Compound & Symmetry & System & Theory & Remark & Result \\
\hline
Mn2CoGa3 & P4/mmm & - & DFT-r2SCAN & - & shear modulus of elasticity 69 GPa; Young's modulus E 172 GPa \\
TlBiCr2O8 & P-3 & - & DFT-r2SCAN & - & elastic stiffness constant C$_{15}$ -3.8 GPa \\
WNiIrCo & Ama2, orthorhombic & - & DFT-HSE06 & doubtful & cell volume per atom 12.9 Å^3/atom \\
BiCu$_3$O$_4$ & Pm$\bar{3}$n, cubic & - & DFT-r2SCAN & - & formation energy from the elements -0.77 eV atom⁻¹ \\
CaNi2O3(O2) & Pmmn & at 600 K & r2SCAN+U & - & phonon thermal conductivity along the a axis 5.4 W/m-K; κ$_L$,b 5.8 W/m-K; LTC along the c-axis 2.0 W/m-K \\
Al$_2$BiSb & I$\bar{4}$2d, tetragonal & at 600 K & r2SCAN+rVV10 & - & cubic anharmonic force as a percentage of the harmonic force at classical thermal displacements 25; percentage share of four-phonon interactions in the scattering of heat-conducting phonons 24; percentage of lattice thermal conductivity from wave-like tunnelling 1 \\
Rb$_2$MgMnCl$_6$ & R$\bar{3}$m, rhombohedral & - & r2SCAN+U+rVV10 & - & electron effective mass 10.00 m₀ \\
KZnSb & P$\bar{6}$m2, hexagonal & - & r2SCAN+rVV10 & - & unsigned quadrupole coupling constant (QCC) of Zn 32.9 MHz; highest zero-field quadrupole resonance frequency of the Zn nuclei 9.88 MHz; zz component of the Sb electric-field-gradient tensor in its principal axis system -9.98 ×10²¹ V/m²; EFG asymmetry parameter η at the Sb site 0.00; unsigned quadrupole coupling constant (QCC) of Sb 131 MHz; highest zero-field quadrupole resonance frequency of the Sb nuclei 39.3 MHz \\